Simulation summary

Within DFT (r2SCAN), HfZrCu2Ga2 [P-3m1] is found to have a unit-cell volume of 97.49 Å³ and a number of formula units Z of 1.